Simulation summary

CsNp(PO4)2 [P-3] (at 300 K) was studied in r2SCAN, where its size of cubic forces relative to harmonic forces in per cent for classical thermal motion equals 15.

YbCN2 [Pnma, no. 62] was studied in HSE06, where its theoretical electronic band gap equals 2.43 eV.